Computed values

Calculations on Ag2MgGeO4 [I-4] with harmonic phonons in HSE06 (as a correction to r2SCAN's) yield a ⟨ωph⟩ (HSE06) of 320 cm⁻¹, a HSE06 zero-point energy of 59.5 meV per atom, a minimum phonon frequency over cell-doubling q-points from HSE06 (negative values denote imaginary frequencies) of 34 cm⁻¹ and a highest phonon frequency calculated with HSE06 of 794 cm⁻¹.